Simulation summary

compound & symmetry & system & functional & remark & result \\
\hline
reidite (ZrSiO4) & I4_1/a, No. 88 & Zr_i, in the growth environment that most promotes this defect & r2SCAN with HSE06 band edges & further charges may be stable & formation energy at the VBM for charge state +4 -8.58 eV; formation energy at the VBM for charge state +3 -4.14 eV; formation energy at the VBM for charge state +1 4.58 eV; formation energy at the VBM for charge state -1 15.43 eV \\
Cs2CuCl2F4 & I4/mmm, No. 139 & - & r²SCAN & - & fluorine electric field gradient (Vzz) 10.4 ×10²¹ V/m²; EFG asymmetry parameter η at the F site 0.26 \\
Sb8Te3 & C2/m, No. 12 & S_Te (6-fold site), 1 in every 9 substituted & r²SCAN & doubtful: it includes the strain energy of another functional's geometry & substitutional energy 0.00 eV \\
Fr2MnCl5 & I4mm, No. 107 & - & HSE & - & calculated electronic band gap 2.03 eV \\
YbAu2 & Fd-3m & - & PET-OMat-S (machine-learned potential) & - & longitudinal wave speed cL in a polycrystal 2.937 km/s; transverse elastic wave velocity in the polycrystal 1.024 km/s; Debye temperature from elastic constants 126.3 K \\
CuV3O8 & P-1, No. 2 & - & r²SCAN & - & √⟨u_a²⟩ of O at 298 K 0.093 Å; RMS atomic displacement (O, b axis, 298 K) 0.098 Å; u_rms,∥c(O, 298 K) 0.106 Å \\
Ti3SnO8 & Immm, No. 71 & - & r2SCAN+rVV10 & - & E_f -2.99 eV atom⁻¹ \\
SnSb4Te7 & P-3m1 & - & r2SCAN+rVV10 & - & bulk-to-shear modulus ratio 1.53; longitudinal wave velocity 3.13 km/s; transverse wave speed cT 1.85 km/s; vm 2.05 km/s; Debye temperature 191 K; theoretical minimum κL 0.37 W/m-K \\
TiNbIr2SiGe & P-6m2, No. 187 & m/n superlattice, m = 2, n = 2 & r²SCAN & doubtful: the cell's symmetry or starting geometry may have kept it from a lower structure & electronic DOS in a window of about ±0.4 eV centered on the Fermi energy 0.496 states/eV per atom \\
Fr2SiF6 & Fm-3m, No. 225 & - & HSE & - & calculated lowest direct bandgap 8.73 eV; calculated E_gap with SO coupling 8.45 eV; calculated minimum direct band gap with spin-orbit coupling 8.51 eV \\
CoNi & Pnma & - & r²SCAN & metallic, and in good metals electrons carry most of the heat & bulk-to-shear modulus ratio 2.15; longitudinal wave velocity 6.29 km/s; transverse wave speed cT 3.37 km/s; vm 3.76 km/s; Debye temperature 510 K; theoretical minimum κL 1.5 W/m-K \\
SrPtH4 & Immm, No. 71 & +3.38% shear deformation between [001] and [100] & revTPSS & - & calculated electronic band gap 1.78 eV \\
Y2Cu3In5 & Ibam, No. 72 & - & r²SCAN & - & partial DOS of Y 4d states at EF per eV and Y atom 0.78; partial DOS of Cu 3d states at EF per eV and Cu atom 0.088; partial DOS of In 5s states at EF per eV and In atom 0.042; partial DOS of In 5p states at EF per eV and In atom 0.28 \\
Mg6Se5S & C2/m, No. 12 & T/K = 300 & r²SCAN & - & κ_lat (a axis) 5.3 W/m-K; κph ∥ b 4.1 W/m-K; lattice thermal conductivity along the c axis 5.1 W/m-K \\
LaNiSnN & P4/nmm, No. 129 & - & r2SCAN+rVV10 & - & V/N 18.0 Å³ per atom \\
SrSn2O5 & P2_12_12_1, No. 19 & - & r²SCAN & - & density ρ 6.01 g/cm3; cohesion energy 5.01 eV atom⁻¹ \\